compound & space group & functional & remark & result \\
\hline
tetragonal VCo4Ga3 & P4/mmm, tetragonal & r2SCAN & doubtful; another spin order may be lower & total spin moment 3.14 μB per formula unit \\
cubic ScRu2Sb & Fm-3m, cubic & r²SCAN+rVV10 & - & total spin moment 0.00 μB per formula unit \\
tetragonal Ti2TaNbNi2Al10 & I4/mmm, tetragonal & PBEsol+SOC & another spin order may be lower & net magnetic moment 1.72 μB per formula unit \\
monoclinic V6Mo3Mn & P21/m, monoclinic & r2SCAN & - & net moment 0.00 μB/formula unit \\